Computed values

orthorhombic BS3Sc4 (space group Cmmm) by r²SCAN, for the best-conducting or the mean polarisation (remark: above a zero of ε1 at 0.89 eV that is too damped to count) -> first plasmon energy E_p (best-conducting or mean polarisation) 18.91 eV
DyNiAl (space group P-62m) by r²SCAN, for the best-conducting or the mean polarisation (remark: above a zero of ε1 at 1.44 eV that is too damped to count) -> first plasmon energy E_p (best-conducting or mean polarisation) 14.93 eV
orthorhombic Sn2Zr (space group Fddd) by r²SCAN, for the best-conducting or the mean polarisation (remark: above a zero of ε1 at 1.06 eV that is too damped to count) -> first plasmon energy E_p (best-conducting or mean polarisation) 15.58 eV
rhombohedral CoNi2Sc4 (space group R-3m) by r²SCAN, for the best-conducting or the mean polarisation (remark: above a zero of ε1 at 1.96 eV that is too damped to count) -> first plasmon energy E_p (best-conducting or mean polarisation) 13.08 eV
orthorhombic C2SiTa4 (space group Cmcm) by r²SCAN, for the best-conducting or the mean polarisation (remark: above a zero of ε1 at 0.30 eV that is too damped to count) -> first plasmon energy E_p (best-conducting or mean polarisation) 22.14 eV
cubic GaIn2O4 (space group Fd-3m) by r²SCAN, for the best-conducting or the mean polarisation -> first plasmon energy E_p (best-conducting or mean polarisation) 1.97 eV
TaNb2Au (space group P42/mmc) by r²SCAN, for the best-conducting or the mean polarisation (remark: above a zero of ε1 at 5.31 eV that is too damped to count) -> first plasmon energy E_p (best-conducting or mean polarisation) 17.33 eV